First-principles data

| Crystal | Symmetry | Functional | Remark | Result |
|---|---|---|---|---|
| TaNb3O8 | Pmmm | PET-OMat-S (machine-learned potential) | - | unit-cell volume 146.7 Å³; number of atoms in the cell 12 |
| Nb6CP2 | C2/m | r²SCAN | - | unit cell volume 273.4 Å³; number of formula units Z 2; volume per atom 15.19 Å³ |
| KBa2La2B3O9Te | C222_1 | r²SCAN+rVV10 | - | cell volume V 1194 Å³; number of formula units Z 4 |
| FeTi2Si2 | C2/m | r²SCAN | - | conventional cell volume 279.2 Å³; number of formula units Z 4 |
| Mo3WC4 | P-6m2 | PET-OMAD-S (machine-learned potential) | - | unit cell volume 81.64 Å³; number of formula units Z 1 |
| Ga3AlAs3Sb | Pmm2 | PBE+D3 | - | conventional cell volume 200.4 Å³; number of atoms in the cell 8 |
| GaAuHf | F-43m | GGA-PBEsol | - | unit-cell volume (Z = 4) 236.2 Å³; volume per atom 19.68 Å³ |
| Al3P2As | Pmn21 | GFN1-xTB (tight binding) | - | unit-cell volume 257.5 Å³; number of formula units Z 2 |
| PtCs2Br2Cl4 | I4/mmm | HSEsol | - | unit cell volume 558.4 Å³; number of formula units Z 2 |
| barium silicide | P4_332 | GGA-PBEsol | - | cell volume 298.4 Å³; number of atoms in the cell 12 |
| Ni14Zr2Si3 | R-3m | r²SCAN | - | cell volume (hexagonal axes, 57 atoms) 665.8 Å³; volume per atom 11.68 Å³ |
| Cd7BeIn16Br32 | C2/m | HSEsol | - | cell volume V (Z = 2) 3510 Å³ |
| Sc2Ca3S5 | R-3m | r²SCAN+rVV10 | - | unit-cell volume (hexagonal axes) 612.3 Å³; number of formula units Z 3; volume per atom 20.41 Å³ |
| ThLiNaF6 | P4_2nm | r²SCAN | - | volume of the conventional unit cell 262.3 Å³; number of formula units Z 2 |
| WZrHf2N4 | Pmm2 | PET-MAD-S 1.6 (machine-learned potential) | - | conventional cell volume (Z = 1) 89.18 Å³ |
| PbGe2SSeTe | I4mm | r²SCAN | - | unit cell volume 313.6 Å³; number of atoms in the cell 12 |
| zinc dibromide | I4_1/acd | r²SCAN+D4 | - | unit cell volume (96 atoms) 2824 Å³ |
| SrAuZn | Pnma | r²SCAN | - | unit-cell volume 284.0 Å³; number of formula units Z 4 |
| PbCo2(PO4)2(OH)2 | C2/m | r²SCAN+U | - | cell volume 340.3 Å³; number of atoms in the cell 34; volume per atom 10.01 Å³ |
| FeHf2Si2 | P4/mbm | r²SCAN | - | unit cell volume (Z = 2) 158.4 Å³ |
| Sr7Ni2MnO12 | C2 | PBE+U | - | unit cell volume (44 atoms) 628.3 Å³; volume per atom 14.28 Å³ |
| Co2Ni6Cu2H5 | P-3m1 | r²SCAN | - | unit cell volume 118.0 Å³; number of formula units Z 1; volume per atom 7.870 Å³ |
| PtSr4O6 | R-3c | r²SCAN | - | volume of the unit cell (hexagonal axes, 66 atoms) 980.8 Å³ |
| Pd6LaSi6 | Ibam | r²SCAN | - | unit cell volume (52 atoms) 813.8 Å³ |
| GaIn2P2As | Immm | PET-OMat-S (machine-learned potential) | - | volume of the unit cell (Z = 2) 247.1 Å³ |
| MgZr2Pt9 | P4/mmm | PET-MAD-S 1.6 (machine-learned potential) | - | unit cell volume (Z = 1) 191.5 Å³ |
| niobia | P2_1/m | HSE06+D3 | - | unit cell volume (Z = 2) 180.4 Å³; volume per atom 12.89 Å³ |
| MoV5 | P-3m1 | HISS | doubtful: it relaxed to a cell whose proportions differ from the given one's by over 8% | volume of the unit cell (Z = 1) 79.82 Å³; volume per atom 13.30 Å³ |
| CuLaSi | P6_3/mmc | HSE | - | unit-cell volume (6 atoms) 129.5 Å³ |
| Zn4NiPtLa2 | Amm2 | GGA-PBEsol | - | cell volume 299.4 Å³; number of formula units Z 2; volume per atom 18.71 Å³ |
| Pd2TeSeI4 | Pm | r²SCAN+D3(BJ) | - | volume of the unit cell 236.9 Å³; number of atoms in the cell 8; volume per atom 29.62 Å³ |
| Cs2Tl3Br5 | C2/m | GGA-PBEsol | - | conventional cell volume 801.5 Å³; number of atoms in the cell 20 |